[HSE06] Si4GeSn3 [P2], +1.2% uniaxial strain along [001]: strain energy Es = 1.010 meV atom⁻¹, applied uniaxial stress (σ > 0 for tension) = 1.067 GPa
[r2SCAN] CdZnSrF6 [#149], +2% biaxial strain in the (0001) plane: strain energy Es = 3.043 meV atom⁻¹, ⟨σ∥⟩ (tension positive) = 1.600 GPa
[PBEsol] Nowotny–Juza ZnLiN, +1% uniaxial strain along [111]: strain energy Es = 0.493 meV atom⁻¹, applied uniaxial stress (σ > 0 for tension) = 1.837 GPa
[PET-OMAD-S+D3(BJ) (machine-learned potential)] cubic BAs [#216], +2% uniaxial strain along [001], other dimensions held: strain energy Es = 4.221 meV atom⁻¹, applied uniaxial stress (σ > 0 for tension) = 4.998 GPa